First-principles data

baryte (BaSO4), (101) face, Ba termination above 2 O; r2SCAN meta-GGA; position of filled surface states above the valence band edge: 0.34 eV; scalar surface stress ½ Tr f (positive if tensile): 0.5 N/m
orthorhombic Gd2IrO6 (space group P212121), (120) face, a half layer of O termination above a half layer of O, O, IrO, O, Gd2IrO7 and Gd; r2SCAN meta-GGA; position of filled surface states above the valence band edge: 0.51 eV; scalar surface stress ½ Tr f (positive if tensile): 1.3 N/m